- CsInSe2 in C2/c: r2SCAN+rVV10 Cs 5p PDOS per atom integrated over occupied states 6.0, normalized first moment of the occupied Cs 5p projected density of states about the VBM -7.73 eV, In 5s PDOS per atom integrated over occupied states 1.0, normalized first moment of the occupied In 5s projected density of states about the VBM -5.41 eV, In 5p PDOS per atom integrated over occupied states 1.6, Se 4p PDOS per atom integrated over occupied states 4.8
- InHf3F15 in R-3c, at 600 K: DFT-r2SCAN median phonon MFP for thermal transport 3.0 nm, thermal-conductivity-weighted median phonon group velocity 2.3 km/s, median lifetime of heat-carrying phonons 1.3 ps